crystal	space group	method	result
CaLaPt2Si2 (calcium lanthanum platinum silicide)	#164	r²SCAN	energy above hull 56 meV/atom; cohesive energy 5.56 eV/atom; states at Fermi level 0.78 per eV per atom; unenhanced Sommerfeld coefficient 11.04 mJ/(mol K²); density 7.97 g/cm³; formation energy with spin-orbit coupling -1.093 eV/atom
intermetallic WRh4Pt7	#2	r²SCAN	energy above hull 54 meV/atom; cohesive energy 5.92 eV/atom; states at Fermi level 1.23 per eV per atom; unenhanced Sommerfeld coefficient 34.8 mJ/(mol K²); density 18.39 g/cm³; formation energy with spin-orbit coupling -0.126 eV/atom
Ag2Sn3Se8 (silver tin selenide)	#12	r²SCAN+rVV10	energy above hull 92 meV/atom; cohesive energy 3.20 eV/atom; states at Fermi level 0.30 per eV per atom; unenhanced Sommerfeld coefficient 9.2 mJ/(mol K²); density 6.00 g/cm³; formation energy with spin-orbit coupling -0.245 eV/atom
Mg3HgTe4	P-43m	GGA-PBEsol	lowest optical phonon at the zone centre (negative if imaginary) 30.73 cm⁻¹; mean linear thermal expansion coefficient at 300 K 3.701 10⁻⁶/K; mean Grüneisen parameter at 300 K 0.357; heat capacity at constant pressure at 300 K 190.08 J/(mol K); entropy at 298.15 K 340.08 J/(mol K)
intermetallic CePtBi	#216	r²SCAN+rVV10	isochoric heat capacity (50 K) 41.7 J/(mol K); isochoric heat capacity (100 K) 63.0 J/(mol K); isochoric heat capacity (200 K) 71.7 J/(mol K); isochoric heat capacity (298 K) 73.2 J/(mol K); isochoric heat capacity (600 K) 74.4 J/(mol K); isochoric heat capacity (1000 K) 74.7 J/(mol K)
intermetallic PtCuAl2	#225	r²SCAN	energy above hull 75 meV/atom; cohesive energy 4.88 eV/atom; states at Fermi level 0.21 per eV per atom; unenhanced Sommerfeld coefficient 1.96 mJ/(mol K²); density 9.49 g/cm³; formation energy with spin-orbit coupling -0.681 eV/atom
ZrTa2VSi2 (zirconium tantalum vanadium silicide)	#8	PBEsol+DMFT	electronic heat capacity coefficient γ 13.116 mJ/(mol K²)
calcium monophosphide (CaP)	#189	r²SCAN	isochoric heat capacity (50 K) 8.0 J/(mol K); isochoric heat capacity (100 K) 25.6 J/(mol K); isochoric heat capacity (200 K) 40.8 J/(mol K); isochoric heat capacity (298 K) 45.4 J/(mol K); isochoric heat capacity (600 K) 48.6 J/(mol K); isochoric heat capacity (1000 K) 49.4 J/(mol K)